Within r2SCAN meta-GGA, CeHgLaO2 (I4mm, #107) is found to have a plasma energy of 3.08 eV, a root-mean-square Fermi velocity of 4.22 ×10⁵ m/s, a product of electrical resistivity ρ and carrier mean free path λ of 25.0 ×10⁻¹⁶ Ω m², a minimum plasma energy ħω_p of 1.68 eV, a largest principal plasma frequency of 3.58 eV and a product of resistivity and electron mean free path along the most favourable axis of 19.1 ×10⁻¹⁶ Ω m².
the In0.0625Al0.9375As0.1875Sb0.8125/Al0.1875Ga0.8125As0.9375Sb0.0625 heterojunction on InP(001) was studied in HSE06 + SOC, where its ΔEc (Al0.1875Ga0.8125As0.9375Sb0.0625 relative to In0.0625Al0.9375As0.1875Sb0.8125) equals -0.549 eV, its ΔEv (In0.0625Al0.9375As0.1875Sb0.8125 relative to Al0.1875Ga0.8125As0.9375Sb0.0625) equals 0.180 eV, its computed band gap Eg of In0.0625Al0.9375As0.1875Sb0.8125 equals 1.233 eV and its computed band gap Eg of Al0.1875Ga0.8125As0.9375Sb0.0625 equals 0.864 eV.
Ba3InRu2O9 (P63/mmc) was studied in r2SCAN meta-GGA, where its average Ba Bader charge equals 1.61 e, its average In Bader charge equals 2.02 e, its average Ru Bader charge equals 1.93 e and its average O Bader charge equals -1.19 e.
Within r2SCAN+rVV10 shifted to the HSE06 gap, ordered Rb1.5Na0.5AgBi (Pm, #6) is found to have a computed offset of the absorption onset above the band gap of 0.44 eV, an energy at which direct absorption first reaches 10 per micrometre of 1.90 eV, an α_dir(589 nm) of 27 per μm and a limiting efficiency of a 0.5-micrometre-thick solar cell based on the direct absorption spectrum of 21.6 %.
Within r2SCAN+U, As2BiMnO8 (I-4m2, #119) is found to have a g(EF) of 0.32 per eV per atom.
Within PET-OMAD-S (machine-learned potential), HgI4Pb2 (C2/m, #12) is found to have an atomic volume of 46.9 Å3/atom.
Within r2SCAN meta-GGA, Ir5RhTi2 (Amm2, #38) is found to have an Ir–Ir nearest-neighbor distance of 2.70 Å, a minimum rhodium–iridium bond distance d_min of 2.70 Å, a minimum titanium–iridium bond distance d_min of 2.71 Å and a minimum titanium–rhodium bond distance d_min of 2.71 Å.
V3CrPt12 (P4/mmm) was studied in r2SCAN + SOC, where its magnetocrystalline anisotropy coefficient equals -0.56 MJ/m³, its anisotropy energy E_ani equals -0.21 meV per magnetic atom and its spin magnetisation equals 0.35 T.
Within r2SCAN meta-GGA, Au4Ca2Ge3Zn (P-4m2, #115) is found to have an electric field gradient Vzz at Ca of 0.80 ×10²¹ V/m², a ηQ(Ca) of 0.59, a magnitude of e²qQ/h at the Ca site of 0.789 MHz, a highest zero-field quadrupole resonance frequency of the Ca nuclei of 0.163 MHz, an electric field gradient Vzz at Zn of -0.60 ×10²¹ V/m² and a ηQ(Zn) of 0.00.
Bi3K3NpSe8 (R-3m, #166) was studied in r2SCAN+rVV10, where its conduction-band effective mass parallel to the ab plane equals 9.1 m_e and its electron mass parallel to the c-axis equals 9.8 m_e.
PdPS (palladium phosphide sulfide) (Pbcn, #60) was studied in r2SCAN + SOC (remark: The undoped crystal's own electrons and holes change the coefficient by 10 μV/K or more up to 10¹⁹ per cm³ at 900 K, and the second set's often at heavier doping and lower temperature too. Those values, of which some even have their sign reversed, hang on the gap, and on giving electrons and holes the same relaxation time. r2SCAN usually makes a gap too narrow. HSE06 gives these bands a gap of 1.80 eV), where its intrinsic carrier concentration ni at T = 600 K equals 2.4e+16 cm⁻³ and its intrinsic carrier concentration ni at T = 900 K equals 1.2e+18 cm⁻³.
Within r2SCAN meta-GGA, HfLa2O5 (Pnma, #62) is found to have an average La Bader charge of 2.15 e, an average Hf Bader charge of 2.68 e and an average O Bader charge of -1.39 e.
Within HSE06 hybrid DFT, a lithium substitutional on strontium (Li(Sr)) in F5SrY (C2/c, #15) (remark: further charges may be stable) is found to have a (0/1−) thermodynamic transition level above the valence band edge of 0.98 eV and a (0/1−) thermodynamic transition level below the conduction band edge of 8.51 eV.
Within r2SCAN meta-GGA, MnS2Te2Zn3 (R-3m, #166) is found to have a net magnetization of 0.63 μB/atom.
The (001) surface of CaMgAu (Pnma) (ending in Ca over Au) was studied in r2SCAN meta-GGA, where its mean in-plane tensile surface stress equals 0.1 N/m.
Within rigid-ion Morse (force field), SrMg2Zr2O7 (Imm2) (remark: doubtful) is found to have a minimum optical phonon frequency ω_min at the Γ point (imaginary modes negative) of 82.28 cm^-1.